Computed values

Sc₅ZrN₆ (10-1) in C2/m; r²SCAN; ΔE_ads of undissociated H₂ at the r²SCAN level: -0.10 eV
Pd2Ta5Mo2N6 in P63/mmc, (0001) surface; r²SCAN; ΔE_ads of undissociated H₂ at the r²SCAN level: -0.27 eV
La₆Ir₃Zn (20-1) in P2₁/m; r²SCAN; ΔE_ads of undissociated H₂ at the r²SCAN level: -0.09 eV
double perovskite Sr₂YTaO₆ (11-1); r²SCAN; ΔE_ads of undissociated H₂ at the r²SCAN level: -0.15 eV